DFT results

DFT (r2SCAN) gives Ba2CrO4 (P21/c) a unit cell volume of 476.0 Å³, a number of atoms in the cell of 28 and a volume per atom of 17.00 Å³.
DFT-PBE predicts that ErNaO<sub>2</sub> (C2/c) has a unit cell volume of 433.9 Å³ and a number of atoms in the cell of 32.